First-principles data

| formula | space group | functional | field gradient Vzz (S) [×10²¹ V/m²] | field gradient's asymmetry (S) | quadrupole coupling size (S) [MHz] | highest NQR line (S) [MHz] |
|---|---|---|---|---|---|---|
| sodium niobium molybdenum sulfide Na2Nb2MoS6 | No. 155 | r2SCAN | 3.62 | 0.79 | 6.08 | 3.34 |